orthorhombic In<sub>4</sub>CoSr [Pmma] was studied in DFT (r2SCAN), where its bulk modulus equals 51 GPa.
Within DFT (r2SCAN), Sc3Ti3BTe2 [P-62m] is found to have a net magnetic moment of 0.00 μB per atom.
orthorhombic Ga<sub>2</sub>PdMgSr [Imm2] was studied in DFT (r2SCAN), where its formation energy equals -0.57 eV per atom.
monoclinic LiNaP<sub>2</sub>O<sub>6</sub> [C2/c] was studied in r2SCAN + SOC, where its valence spin splitting equals 0.00 meV, its valence spin splitting coefficient α equals 0.00 eV Å, its conduction spin splitting equals 0.00 meV and its conduction spin splitting coefficient α equals 0.00 eV Å.
Within DFT (r2SCAN), tetragonal CuRh<sub>2</sub>Zr [P4/mmm] (remark: metallic, and in good metals electrons carry most of the heat) is found to have an electronic thermal conductivity by Wiedemann Franz at 300 K of 38 W/(m K), a bulk over shear modulus of 2.31, a longitudinal sound speed of 5.57 km/s, a transverse sound speed of 2.92 km/s, a mean sound speed of 3.27 km/s, a Debye temperature of 396 K and a minimum lattice thermal conductivity of 1.1 W/(m K).
Within DFT (r2SCAN), tetragonal AgYTe<sub>2</sub> [P-42<sub>1</sub>m] is found to have a mean electronic permittivity of 9.70, a mean static permittivity of 17.2, a mean polar phonon of 21 meV and a mean phonon of 12 meV.
CB electrons in wurtzite-stannite SnHgAg<sub>2</sub>Se<sub>4</sub> was studied in HSE06 + SOC, where its Seebeck coefficient at 600 K (doping 1e+18 per cm³) equals -246 μV/K and its Seebeck coefficient at 600 K (doping 1e+19 per cm³) equals -107 μV/K.
Within r2SCAN+rVV10, amorphous Al57Bi43 oxide (remark: a learned potential made the glass) is found to have a Cahill-Pohl minimum thermal conductivity at 300 K of 0.78 W/(m K), a Cahill-Pohl minimum thermal conductivity at high temperature of 0.84 W/(m K), a longitudinal speed of sound of 4.14 km/s and a transverse speed of sound of 2.31 km/s.
orthorhombic lithium metagermanate [Cmc2<sub>1</sub>] was studied in PBE+D3, where its elastic constant C33 equals 135 GPa, its elastic constant C44 equals 51.5 GPa and its elastic constant C66 equals 36.4 GPa.
Within DFT (r2SCAN), cubic SnCuZr<sub>6</sub> [Pm-3] is found to have a resistivity at 300 K of 47.5 μΩ cm.
Within hybrid DFT (HSE06), trigonal Pb<sub>3</sub>Cl<sub>2</sub>Br<sub>4</sub> [P-3m1] (same cell size and shape as Sn<sub>3</sub>Cl<sub>2</sub>Br<sub>4</sub>) is found to have a computed smallest direct gap of 3.539 eV and a median energy of the optical transitions of 6.526 eV.
Within r2SCAN+rVV10, cubic rubidium hexachloroplumbate [Fm-3m] is found to have an energy above hull of 0.0 meV/atom, a cohesive energy of 3.04 eV/atom, a density of 3.77 g/cm³ and a formation energy with spin-orbit coupling of -1.610 eV/atom. Measurements on it find a formation enthalpy of -1293 kJ/mol (single crystal, 298 K).